Cs2Ag2La2BrCl9 in C2 was studied in r²SCAN+rVV10, where its magnetic moment per atom equals 0.00 μB per atom. GaLaCaO4 in No. 36 was studied in r2SCAN, where its optical dielectric constant equals 4.19, its frequency of the softest optical mode at the Brillouin-zone center equals 31 cm-1, its highest Γ-point phonon frequency including LO–TO splitting equals 767 cm-1, its lowest polar phonon frequency equals 80 cm-1 and its Δn(0) equals 1.65. Within PBE, InBNP in P3m1 is found to have an E_form of -0.12 eV atom⁻¹. Within Stillinger-Weber (force field), hexagonal gallium(III) nitride (-2% [0001] uniaxial strain) is found to have a strain energy of 4.404 meV/atom and a stress along the uniaxial loading direction (positive for tension) of -6.079 GPa. In3GaN4 in R-3m was studied in PET-OMat-S (machine-learned potential), where its average volume per atom equals 12.2 Å3/atom. famatinite Cu3SbS4 in I-42m (at 8 GPa) was studied in PBEsol, where its relative change in volume ΔV/V0 equals -7.773 %. Within HSE06, GaN5S5Cl4 in No. 1 is found to have a computed lowest direct bandgap of 2.72 eV. Pb6BaK in No. 225 was studied in r²SCAN+rVV10, where its average volume per atom equals 31.8 Å3/atom.